Calculated properties

Q: What does r²SCAN give for rhombohedral AuCo2Sn4 (space group R-3m)?
A: The N(EF) is 0.47 per eV per atom.

Q: What does r²SCAN give for tetragonal In3TiZr4 (space group I4/mmm)?
A: The N(EF) is 0.81 per eV per atom.

Task: estimate the r²SCAN result for tetragonal CrW8 (space group I4/mmm).
Answer: N(EF) 0.39 per eV per atom

Q: What does r²SCAN give for Ti4Pt2O (space group Fd-3m)?
A: The N(EF) is 0.76 per eV per atom.

Task: estimate the r²SCAN result for monoclinic Eu2Fe2LiN3 (space group C2/c).
Answer: N(EF) 0.18 per eV per atom

Task: estimate the r2SCAN+rVV10 result for orthorhombic Hg4SSe3 (space group Pmn2_1).
Answer: N(EF) 0.005 per eV per atom

Q: What does r²SCAN give for orthorhombic In4La3 (space group Immm)?
A: The N(EF) is 0.65 per eV per atom.

Q: What does r²SCAN give for orthorhombic Al2Cu5GaZn (space group Cmc2_1)?
A: The N(EF) is 0.28 per eV per atom.

Q: What does r2SCAN+U+rVV10 give for tetragonal BrCs2I5Mo (space group I4mm)?
A: The N(EF) is 0.37 per eV per atom.

Q: What does r²SCAN give for hexagonal Ni3Sc (space group P6_3/mmc)?
A: The N(EF) is 0.80 per eV per atom.

Q: What does r²SCAN give for BiInSbO6 (space group P42nm)?
A: The N(EF) is 0.24 per eV per atom.

Task: estimate the r²SCAN result for tetragonal Al2B2Co5Si (space group P4/mbm).
Answer: N(EF) 0.31 per eV per atom

Task: estimate the r²SCAN result for LaPt4P6 (space group C2/c).
Answer: N(EF) 0.32 per eV per atom

Task: estimate the r²SCAN result for tetragonal CrIr2Mo (space group P4/mmm).
Answer: N(EF) 0.71 per eV per atom

Task: estimate the r²SCAN result for tetragonal InOY3 (space group P4/nmm).
Answer: N(EF) 0.31 per eV per atom

Task: estimate the r2SCAN+rVV10 result for orthorhombic Ag2HgS2SnTe2 (space group Fmm2).
Answer: N(EF) 0.015 per eV per atom

Task: estimate the r²SCAN result for cubic Ir2NTi4 (space group Fd-3m).
Answer: N(EF) 0.92 per eV per atom

Q: What does r²SCAN give for MgNbZnIn (space group Pmmm)?
A: The N(EF) is 0.30 per eV per atom.

Q: What does r²SCAN give for tetragonal N6Sr3W2 (space group I4/mmm)?
A: The N(EF) is 0.097 per eV per atom.

Q: What does r2SCAN+rVV10 give for TaTe4 (space group P4/ncc)?
A: The N(EF) is 0.15 per eV per atom.

Q: What does r²SCAN give for tetragonal TiZn2Zr3 (space group P4/mmm)?
A: The N(EF) is 0.71 per eV per atom.

Q: What does r²SCAN give for rhombohedral N8Sc5Ti3 (space group R-3m)?
A: The N(EF) is 0.27 per eV per atom.

Q: What does r²SCAN give for tetragonal Al2NbNi8Rh (space group P4/mmm)?
A: The N(EF) is 0.65 per eV per atom.

Task: estimate the r²SCAN result for perovskite-type BErRh3.
Answer: N(EF) 0.62 per eV per atom

Task: estimate the r²SCAN result for tetragonal Ni5V4 (space group I4/mmm).
Answer: N(EF) 0.98 per eV per atom

Q: What does r²SCAN give for MnCuAu (space group I4mm)?
A: The N(EF) is 0.27 per eV per atom.

Q: What does r²SCAN give for orthorhombic Ni2Pt5Si (space group Pbam)?
A: The N(EF) is 0.45 per eV per atom.

Q: What does r2SCAN+rVV10 give for anti-Th3P4-type Gd4Sb3?
A: The N(EF) is 0.15 per eV per atom.

Q: What does r²SCAN give for monoclinic MgPd2Zn3 (space group C2/m)?
A: The N(EF) is 0.28 per eV per atom.

Task: estimate the r2SCAN+rVV10 result for tetragonal BiSr2 (space group I4/mmm).
Answer: N(EF) 0.29 per eV per atom

Q: What does r²SCAN give for trigonal CoCu (space group P3m1)?
A: The N(EF) is 0.51 per eV per atom.

Task: estimate the r²SCAN result for Y2Ni15Zn2 (space group R-3m).
Answer: N(EF) 0.83 per eV per atom